DFT results

r2SCAN, with independent particles gives SrRh2Ge2 (I4/mmm) an extinction coefficient k of the film at 365 nm of 2.37 and a film RI at 365 nm of 2.06.
r2SCAN with the gap of HSE06, with independent particles predicts that LaNiTeO6 (C2) has an extinction coefficient k of the film at 365 nm of 0.05 and a film RI at 365 nm of 2.25.
r2SCAN, with independent particles predicts that Ta5Ge3B (P6_3/mcm) has an extinction coefficient k of the film at 365 nm of 2.52 and a film RI at 365 nm of 2.83.
r2SCAN+D4, with independent particles gives ordered SbTe0.5Se2.5 (Cmcm) an extinction coefficient k of the film at 365 nm of 2.38 and a film RI at 365 nm of 2.28.